Calculated properties

tetragonal Mn2SrP2 [I4/mmm, tetragonal] (at 600 K) was studied in r2SCAN meta-GGA, where its median speed of heat-carrying phonons along the highest-κ direction equals 1.9 km/s and its median lifetime of the phonons responsible for heat conduction along the easiest heat-flow direction equals 2.6 ps.
Within r2SCAN+rVV10, KAgThCl6 [P-31c] is found to have an average Bader charge of K of 0.87 e, an average Bader charge of Ag of 0.63 e, an average Bader charge of Th of 2.63 e and an average Bader charge of Cl of -0.69 e.
Within PET-MAD-S 1.6 (machine-learned potential), orthorhombic NbTa2Ti3Ge4 [Amm2, orthorhombic] (-1% biaxial strain in the (001) plane) is found to have a strain energy per atom of 2.782 meV per atom and an average in-plane stress (tensile positive) of -2.818 GPa.
orthorhombic AlCuTi [Imma, orthorhombic] was studied in EAM (force field), where its compression modulus equals 91 GPa.
orthorhombic Au2PbSiS4 [I222, orthorhombic] was studied in DFT (PBEsol) (remark: doubtful: it relaxed to a cell whose proportions differ from the given one's by over 8%), where its calculated Eg equals 0.94 eV.
Within r2SCAN meta-GGA, orthorhombic Ir2SrB2 [Fddd, orthorhombic] is found to have a N(EF) including spin-orbit coupling of 0.17 per eV per atom.
rhombohedral ordered In0.5Ga0.5As0.5P0.5 [R3m, rhombohedral] was studied in r2SCAN+rVV10, where its average Bader charge of In equals 0.85 e, its average Bader charge of Ga equals 0.88 e, its average Bader charge of As equals -0.84 e and its average Bader charge of P equals -0.89 e.
Within r2SCAN+rVV10, Gd-155 Mossbauer data on trigonal Gd2H2ICl3 [P3m1, trigonal] is found to have an average Mössbauer isomer shift (IS) referenced to a source in a matrix of SmPd3 of 0.62 mm/s.
tetragonal CuPdBaP2 [I-4m2, tetragonal] was studied in r2SCAN meta-GGA, where its real permittivity ε′ at 633 nm equals 0.69 and its imaginary part of the dielectric function at 633 nm equals 11.
Within HSE06 hybrid DFT, tetragonal ZnBa3As2O [P4/mmm, tetragonal] is found to have a calculated smallest direct gap of 1.116 eV.
Within r2SCAN meta-GGA, monoclinic IrAgCl2F4 [C2/m, monoclinic] is found to have an Ag spin moment magnitude (with SOC) of 0.15 μ_B, an Ir spin moment magnitude (with SOC) of 0.66 μ_B and a total spin magnetization with SOC of 1.77 μB per formula unit.
Within r2SCAN+rVV10, monoclinic C3HI2NS [P21/c, monoclinic] is found to have a hole effective mass mh* at 5° from the (100) normal of 1.7 m_0, a mh* along b of 2.1 m_0 and an effective mass of holes at 5° to the c-axis of 3.0 m_0.
triclinic C20H16N4O4 [P-1, triclinic] was studied in r2SCAN+rVV10, where its m*_DOS (electrons) equals 6.9 m_0, its effective conduction band density of states (300 K) equals 4.5e+20 cm⁻³, its energy difference between the first and second conduction bands equals 0.00 eV, its hole mass equals 8.6 m_0, its m*_DOS,h equals 12 m_0 and its effective DOS Nv (T = 300 K) equals 1.1e+21 cm⁻³.
BaCa4Zn2 [Cmmm] was studied in r2SCAN meta-GGA, where its absorption cross section per unit volume of a small sphere in water from 400 to 700 nm equals 46 μm²/μm³ and its absorption cross section per unit volume of a small sphere in water from 700 to 1350 nm equals 6.3 μm²/μm³.
rhombohedral Fe6ScGe4 [R-3m, rhombohedral] was studied in r2SCAN meta-GGA, where its cell volume per atom equals 13.6 Å^3/atom.
Within r2SCAN+rVV10, CsS (011) [Immm]/calcium scandate (001) [Pnma] is found to have a work per unit area to separate the interface into two free surfaces of 0.56 J m⁻², a closest atomic contact across the interface of 2.77 angstrom and an interfacial dipole shift of -1.52 eV.